DFT results

Compound, Symmetry, System, Method, Remark, Result
InLa2SrO, P4/mmm, -, r²SCAN+rVV10, -, "ε″ (interband, 0.5 eV) 4.2; ε″ (interband, 0.75 eV) 17; ε″ (interband, 1 eV) 34; ε″ (interband, 1.25 eV) 33; ε″ (interband, 1.5 eV) 23; ε″ (interband, 2 eV) 15"
AuRuTa, I4mm, -, DFT (r2SCAN), -, Ta 5d PDOS at EF (states/eV/Ta atom) 0.032; Ru 4d PDOS at EF (states/eV/Ru atom) 0.19; Au 5d PDOS at EF (states/eV/Au atom) 0.003
Hg2GeS4, I-4, -, DFT (r2SCAN), -, me* (DOS) 0.19 mₑ; conduction-band effective DOS at 300 K 2.1e+18 cm^-3; energy offset of the second conduction band from the first 1.61 eV; valence-band hole effective mass 1.1 mₑ; hole DOS effective mass 3.3 mₑ; NV (300 K) 1.5e+20 cm^-3
Ge6Si5C, Pmm2, "aluminum dopant on a silicon site (site 2 of 5), 1-in-20 replacement", DFT-PBEsol, -, density of states N(E) averaged over approximately EF ± 0.4 eV 0.110 states/eV per atom
Rh6LaGe4, P-6m2, -, DFT (r2SCAN), "metallic, and in good metals electrons carry most of the heat", electronic part of the thermal conductivity at 300 K derived from the electrical resistivity via the W–F law 26 W m⁻¹ K⁻¹; K/μ 2.30; longitudinal wave velocity 5.46 km s⁻¹; transverse wave speed cT 2.86 km s⁻¹; mean acoustic wave velocity 3.20 km s⁻¹; Debye temperature θD 381 K; minimum lattice thermal conductivity 0.99 W m⁻¹ K⁻¹
Mo2Ni, I4/mcm, +0.8% biaxial strain in the (001) plane, SOGGA, -, calculated energy band gap 0.00 eV
SnPtSe, P213, -, r²SCAN+rVV10, -, magnetization M 0.00 μ_B/atom
olivine-type Mg2SiS4, -, "silicon on the magnesium site, site at 0 0 0, multiplicity 4, Wyckoff letter a", r²SCAN with HSE06 band edges, -, double donor level (+2/+1) above Ev 1.64 eV; double donor level (+2/+1) below Ec 2.39 eV; donor level (+1/0) above Ev 1.95 eV; donor level (+1/0) below Ec 2.08 eV
amorphous Al0.5Y0.5O1.29N0.14/GaN stack, -, -, r²SCAN with hybrid band edges, a learned potential made the glass; this method failed a lab check: barrier for electrons, electron tunneling barrier 1.73 eV
VCs3O3S, P21/m, -, r²SCAN+rVV10, -, volume 25.2 Å³ per atom
TiWHf2O8, Pm, -, hybrid DFT (HSE06), -, density of states N(E) averaged over approximately EF ± 0.4 eV 0.080 states/eV per atom; spin polarization around the Fermi energy 99.97 %; maximum atom-resolved spin moment 0.721 Bohr magnetons
Ba3Ge2Bi, Pmc21, -, DFT (r2SCAN), -, shortest Ge–Ge bond length 2.58 Å; NN Ba–Ge separation 3.35 Å; NN Ba–Bi separation 3.59 Å